{"formula": "cubic Be₄Te₃O", "sg": "P4̄3m, no. 215", "xc": "SevenNet-0 (machine-learned potential)", "unit cell volume [Å³]": 139.9, "number of atoms in the cell": 8, "volume per atom [Å³]": 17.49}
{"formula": "12R-lead(II) iodide", "sg": "R3̄m, no. 166", "xc": "r2SCAN+rVV10", "cell volume V (hexagonal axes) [Å³]": 763.7, "number of atoms in the cell": 18}
{"formula": "hexagonal WSeTe", "sg": "P6̄m2, no. 187", "xc": "rev-vdW-DF2", "volume of the conventional unit cell (6 atoms) [Å³]": 137.5}
{"formula": "rhombohedral Na₂Li₂SrBi₂", "sg": "R3̄m, no. 166", "xc": "r2SCAN+rVV10", "conventional cell volume (hexagonal axes) [Å³]": 581.1, "number of formula units Z": 3}
{"formula": "rhombohedral dihafnium nitride (Hf₂N)", "sg": "R3̄m, no. 166", "xc": "SevenNet-0 (machine-learned potential)", "conventional cell volume (hexagonal axes, 9 atoms) [Å³]": 139.9, "volume per atom [Å³]": 15.54}
{"formula": "rhombohedral Sr₄Te₃", "sg": "R3̄m, no. 166", "xc": "r2SCAN+rVV10", "unit cell volume (hexagonal axes) [Å³]": 855.3, "number of formula units Z": 3}
{"formula": "rhombohedral ordered In₀.₅Al₀.₅N", "sg": "R3̄m, no. 166", "xc": "DFT (PBE)", "cell volume (hexagonal axes, 12 atoms) [Å³]": 129.6}
{"formula": "orthorhombic CoSbTe", "sg": "Pmn2₁, no. 31", "xc": "r2SCAN meta-GGA", "cell volume V [Å³]": 125.2, "number of formula units Z": 2, "volume per atom [Å³]": 20.87}